Simulation summary

WRh5Ir4 (space group P1) by r2SCAN => interband imaginary permittivity ε″ at 3 eV 21, interband imaginary permittivity ε″ at 5 eV 6.7
Sr2ZnAs2 (space group P-6m2) by r2SCAN+rVV10 => interband imaginary permittivity ε″ at 0.5 eV 10, interband imaginary permittivity ε″ at 0.75 eV 6.8, interband imaginary permittivity ε″ at 1 eV 3.2, interband imaginary permittivity ε″ at 1.25 eV 5.2, interband imaginary permittivity ε″ at 1.5 eV 5.3, interband imaginary permittivity ε″ at 2 eV 6.8
TiCrSi (space group P-62m) by r2SCAN => interband imaginary permittivity ε″ at 3 eV 20, interband imaginary permittivity ε″ at 5 eV 8.0
Sr2Pt3CuSi4 (space group P-4m2) by r2SCAN => interband imaginary permittivity ε″ at 3 eV 6.9, interband imaginary permittivity ε″ at 5 eV 6.5
WGe2 (space group I4/mmm) by r2SCAN => interband imaginary permittivity ε″ at 3 eV 42, interband imaginary permittivity ε″ at 5 eV 16
La5Ag4Au (space group P4/mmm) by r2SCAN => interband imaginary permittivity ε″ at 3 eV 6.3, interband imaginary permittivity ε″ at 5 eV 6.4
PdIn (space group P213) by r2SCAN => interband imaginary permittivity ε″ at 0.5 eV 70, interband imaginary permittivity ε″ at 0.75 eV 21, interband imaginary permittivity ε″ at 1 eV 19, interband imaginary permittivity ε″ at 1.25 eV 29, interband imaginary permittivity ε″ at 1.5 eV 30, interband imaginary permittivity ε″ at 2 eV 20
Sc2Au2Al (space group P4/mbm) by r2SCAN => interband imaginary permittivity ε″ at 3 eV 9.8, interband imaginary permittivity ε″ at 5 eV 6.9